DFT results

Compound  Symmetry  Functional  44 component of the elastic stiffness tensor in Voigt notation [GPa]  55 component of the elastic stiffness tensor in Voigt notation [GPa]  66 component of the elastic stiffness tensor in Voigt notation [GPa]  15 component of the elastic stiffness tensor in Voigt notation [GPa]  25 component of the elastic stiffness tensor in Voigt notation [GPa]  35 component of the elastic stiffness tensor in Voigt notation [GPa]
TiYO3  Cc, no. 9  r²SCAN+U and HSE06  89.7  98.8  64.4  -11.9  0.3  -5.6